Simulation summary

C (R-3m, rhombohedral) (-4.5% (0001) biaxial strain) was studied in rev-vdW-DF2, where its strain normal to the (0001) plane equals -1.263 %.
Within DFT (PBEsol), ClPbSbSn (R3m, rhombohedral) (-1% (0001) biaxial strain) is found to have a strain normal to the (0001) plane of 1.492 %.
Within DFT (PBEsol), hexagonal close-packed Ti (-2.4% (0001) biaxial strain) is found to have a strain normal to the (0001) plane of 2.185 %.
ScAlN2 (R-3m) (-0.8% biaxial strain in the (0001) plane) was studied in DFT (PBEsol), where its strain normal to the (0001) plane equals 0.299 %.
Ge₂Si (P3m1, trigonal) (+1.5% (0001) biaxial strain) was studied in DFT (PBEsol), where its strain normal to the (0001) plane equals -0.586 %.
AlBaGeH (P3m1, trigonal) (+1% (0001) biaxial strain) was studied in DFT (PBEsol), where its strain normal to the (0001) plane equals -0.801 %.
Within DFT (PBEsol), O3-CoLiO₂ (-1.2% (0001) biaxial strain) is found to have a strain normal to the (0001) plane of 0.824 %.
Within DFT (PBEsol), wurtzite SZn (+1% (0001) biaxial strain) is found to have a strain normal to the (0001) plane of -0.615 %.
Within r2SCAN meta-GGA, AlB₂N₂P (P3m1, trigonal) (-1% (0001) biaxial strain) is found to have a strain normal to the (0001) plane of 0.279 %.
Within DFT (PBEsol), TiP-type AsZr (+1% (0001) biaxial strain) is found to have a strain normal to the (0001) plane of -0.920 %.